{"formula": "CeTh5N6", "sg": "C2/m, #12", "xc": "r2SCAN", "net magnetic moment μ [μB per atom]": 0.00}
{"formula": "Sc3Au2In2", "sg": "Cmmm, #65", "xc": "r2SCAN", "formation energy per atom [eV per atom]": -0.67}
{"formula": "Cu2BeSiS4", "sg": "I-42m, #121", "xc": "r2SCAN shifted to the HSE06 gap", "no(589 nm)": 2.56, "refractive index along the c axis at 589 nm": 2.70}
{"formula": "C13H11CuN3O6", "sg": "P-1, #2", "xc": "r2SCAN+rVV10", "energy above the hull (EAH) [meV/atom]": 256, "cohesive energy Ec [eV per atom]": 5.08, "density [g/cc]": 1.94}
{"formula": "HfTiPd", "sg": "P4/mmm, #123", "xc": "r2SCAN", "average QTAIM atomic volume of Hf [Å^3]": 18.7, "average QTAIM atomic volume of Ti [Å^3]": 12.3, "average QTAIM atomic volume of Pd [Å^3]": 21.9}
{"formula": "P6/mmm YCu5(0001) on Fm-3m PbS(111)", "xc": "r2SCAN+rVV10", "remark": "this method failed a lab check: work of separation", "work of separation [J m⁻²]": 1.59}
{"formula": "CuCr5S8", "sg": "I-4m2, #119", "case": "(211)-oriented surface", "xc": "r2SCAN", "E_surf [J m⁻²]": 0.74}
{"formula": "ZrCoPdAl", "sg": "F-43m", "xc": "r2SCAN", "net magnetic moment μ [μB per atom]": 0.00}
{"formula": "Hf6IrTe2", "sg": "P-62m, #189", "xc": "r2SCAN", "N(EF) [per eV per atom]": 0.51}
{"formula": "KErS2", "sg": "R-3m", "xc": "r2SCAN+rVV10 and r2SCAN", "average LO phonon energy [meV]": 36}
{"formula": "Ca2Y3Si3O13", "sg": "P63/m, #176", "xc": "r2SCAN", "in-plane (ab) electron effective mass [mₑ]": 16, "me* along c [mₑ]": 3.1}
{"formula": "K2ZrTeS2", "sg": "Cmcm, #63", "xc": "HSE06", "calculated band-gap energy [eV]": 1.68}
{"formula": "cubic perovskite rubidium lead trichloride", "sg": "Pm-3m, #221", "xc": "HSE06", "calculated direct gap Eg,dir [eV]": 2.814, "relative total energy (R-3c phase taken as zero) [meV/atom]": 32.55}
{"formula": "Ga2SiSe", "sg": "I-42d, #122", "case": "vacant Ga site (VGa)", "xc": "HSE06", "trap level Et − Ev (+1/-1) [eV]": 0.47, "trap depth Ec − Et (+1/-1) [eV]": 1.29, "trap level Et − Ev (-1/-2) [eV]": 1.59, "trap depth Ec − Et (-1/-2) [eV]": 0.16, "trap level Et − Ev (-2/-3) [eV]": 1.72, "trap depth Ec − Et (-2/-3) [eV]": 0.04}
{"formula": "Zn2Ti3O8", "sg": "R-3m, #166", "xc": "r2SCAN", "calculated lowest direct bandgap [eV]": 2.59}
{"formula": "MoP2", "sg": "Fd-3m", "xc": "PET-MAD-S 1.6 (machine-learned potential)", "remark": "without LO-TO splitting", "highest Γ-point phonon frequency [cm⁻¹]": 515}
{"formula": "Ca2Zn3O5", "sg": "R-3m", "xc": "PBEsol", "Voigt–Reuss–Hill shear modulus [GPa]": 49.72, "VRH Young's modulus [GPa]": 134.4, "elastic stiffness coefficient c11 [GPa]": 236.8, "elastic stiffness coefficient c12 [GPa]": 128.4, "elastic stiffness coefficient c13 [GPa]": 96.38}
{"formula": "MgPtAl3", "sg": "Pnma, #62", "xc": "r2SCAN", "magnesium electric field gradient (Vzz) [×10²¹ V/m²]": 1.38, "EFG asymmetry parameter η at the Mg site": 0.01, "magnitude of the Mg quadrupole coupling constant [MHz]": 6.62, "position of the highest-frequency peak in the magnesium NQR spectrum [MHz]": 1.99}
{"formula": "CeFeGe3", "sg": "I4mm", "case": "at 5 GPa", "xc": "r2SCAN", "lowest ω_opt(Γ) (< 0 if imaginary) [cm⁻¹]": 110.3}
{"formula": "BaPt3Ga4", "sg": "P4/mmm, #123", "xc": "r2SCAN", "average volume per atom [Å³/atom]": 19.9}
{"formula": "AgSnAsS4", "sg": "Imma", "xc": "r2SCAN", "rigidity modulus [GPa]": 21.7, "Young's modulus of elasticity [GPa]": 58.9, "Poisson's ratio": 0.36, "density [g/cc]": 4.60, "inverse volume compressibility [GPa]": 68.5, "universal elastic anisotropy (AU)": 0.72}
{"formula": "gadolinium digermanate (Gd2Ge2O7)", "sg": "P-1, #2", "xc": "r2SCAN", "energy above the hull (EAH) [meV/atom]": 11, "cohesive energy Ec [eV per atom]": 6.02, "density [g/cc]": 6.56, "measured": "Gd2Ge2O7 (phase not stated): density = 6.7 g/cm³"}
{"formula": "NbF5", "sg": "C2/m", "xc": "r2SCAN+rVV10", "average QTAIM charge of Nb [e]": 3.15, "average QTAIM charge of F [e]": -0.63}
{"formula": "calciborite (calcium metaborate)", "case": "(110)-oriented surface, Ca termination above O", "xc": "r2SCAN", "mean of the two principal surface stresses (tension positive) [N/m]": 0.5}